Computed values

Compound & Symmetry & System & Method & Paramagnet's largest lasting local moment along one axis by DMFT [μB] \\
\hline
CrTlS$_2$ & R3m & double counting: fixed, bands: r2scan, kelvin: 600 & r2SCAN+DMFT at 600 K with a fixed double counting, paramagnetic & 3.08 \\